Rb2CdGeBr6 (R-3) / r2SCAN+rVV10 / energy above hull: 35 meV/atom / cohesive energy: 2.89 eV/atom / density: 4.31 g/cm³
Tl3CeBi3Se8 (R-3m) / r2SCAN+rVV10 / energy above hull: 37 meV/atom / cohesive energy: 3.46 eV/atom / density: 7.17 g/cm³ / formation energy with spin-orbit coupling: -0.667 eV/atom
AgC2N2H4S (P-1) / r2SCAN+rVV10 / energy above hull: 173 meV/atom / cohesive energy: 4.12 eV/atom / density: 2.83 g/cm³
Cs2Li4BiSb (Pmm2) / r2SCAN+rVV10 / energy above hull: 0.0 meV/atom / cohesive energy: 2.33 eV/atom / density: 4.04 g/cm³ / formation energy with spin-orbit coupling: -0.653 eV/atom
Hg2C2S3I4 (P21/c) / r2SCAN+rVV10 / energy above hull: 137 meV/atom / cohesive energy: 2.95 eV/atom / density: 5.28 g/cm³ / formation energy with spin-orbit coupling: -0.042 eV/atom
Sr(O2)Br2 (C2/m) / r2SCAN+rVV10 / energy above hull: 49 meV/atom / cohesive energy: 3.55 eV/atom / density: 3.10 g/cm³
Na3Y3HfS8 (R-3m) / r2SCAN / energy above hull: 0.0 meV/atom / cohesive energy: 5.12 eV/atom / density: 3.61 g/cm³ / formation energy with spin-orbit coupling: -2.078 eV/atom
Cs2K2OsO4 (C2/m) / r2SCAN / energy above hull: 26 meV/atom / cohesive energy: 3.92 eV/atom / density: 5.00 g/cm³ / formation energy with spin-orbit coupling: -1.415 eV/atom
Na2PdO2 (Immm) / r2SCAN / energy above hull: 0.0 meV/atom / cohesive energy: 3.62 eV/atom / density: 4.55 g/cm³; vs measured: Na2PdO2 (orthorhombic): density = 4.6 g/cm³ (X-ray density, X-ray diffraction)
Ca3Al2P4 (C2/c) / r2SCAN / energy above hull: 0.0 meV/atom / cohesive energy: 4.19 eV/atom / density: 2.47 g/cm³; vs measured: density = 2.474 g/cm³ (monoclinic, 200 K, calculated from X-ray cell)
6H-perovskite Ba3CaRu2O9 / r2SCAN / energy above hull: 0.0 meV/atom / cohesive energy: 5.47 eV/atom / density: 6.01 g/cm³
Y2Ag3SbSe6 (C2/m) / r2SCAN / energy above hull: 39 meV/atom / cohesive energy: 3.88 eV/atom / density: 6.31 g/cm³ / formation energy with spin-orbit coupling: -0.993 eV/atom
Ca2GaAlO5 (Cmc21) / r2SCAN / energy above hull: 64 meV/atom / cohesive energy: 5.67 eV/atom / density: 4.24 g/cm³
Cs3Pu2ZrTe6 (C2/m) / r2SCAN+rVV10 / energy above hull: 17 meV/atom / cohesive energy: 3.93 eV/atom / density: 6.21 g/cm³ / formation energy with spin-orbit coupling: -1.344 eV/atom
GeS (P4/m) / r2SCAN+rVV10 / energy above hull: 105 meV/atom / cohesive energy: 3.76 eV/atom / density: 3.47 g/cm³; vs measured: GeS (Pnma): cohesive energy = 715 kJ/mol (heats of formation); GeS (amorphous): density = 3.31 g/cm³ (red-brown form, specific gravity)
TiGeMoO6 (P-31c) / r2SCAN+U / energy above hull: 80 meV/atom / density: 5.56 g/cm³